Computed values

- Sc$_2$TiPd$_5$ [Pbam]: r2SCAN interband part of Im ε(ω) at a photon energy of 3 eV 13, interband part of Im ε(ω) at a photon energy of 5 eV 11